First-principles data

orthorhombic Sn3TiO5 (space group Pmc2_1) by r²SCAN -> volume of the unit cell 280.1 Å³, number of formula units Z 2
tetragonal AgRbSe (space group P4/nmm) by HSE -> volume of the unit cell (6 atoms) 171.5 Å³, volume per atom 28.59 Å³
trigonal TeSbI (space group P3m1) by r²SCAN+rVV10 -> volume of the unit cell (3 atoms) 109.6 Å³
cubic TiSiO4 (space group F-43m) by GGA-PBE -> volume of the unit cell 501.9 Å³, number of atoms in the cell 24